Calculated properties

| crystal | space group | method | result |
|---|---|---|---|
| IrBiSb | #14 | DFT (r2SCAN) | magnitude of the Sb quadrupole coupling constant 251 MHz; Sb NQR frequency ν_NQR (highest line) 72.0 MHz |
| FeNbO4 | #33 | r2SCAN+U shifted to the HSE06 gap | n (E ∥ a, λ = 589 nm) 2.37; n (E ∥ b, λ = 589 nm) 2.50; index of refraction for c-polarized light (589 nm) 2.46 |
| SrCuSb | #194 | HSE06 + SOC | thermopower S (undoped, a direction, 300 K) 258 μV K⁻¹; thermopower S (undoped, a direction, 600 K) 107 μV K⁻¹; thermopower S (undoped, a direction, 900 K) 68 μV K⁻¹; Sc (undoped, 300 K) 50 μV K⁻¹; Sc (undoped, 600 K) 3 μV K⁻¹; Sc (undoped, 900 K) -17 μV K⁻¹ |
| Pd3Au3In | #166 | DFT (r2SCAN) | average interband dielectric loss factor ε″ over the 800–2500 nm band 44 |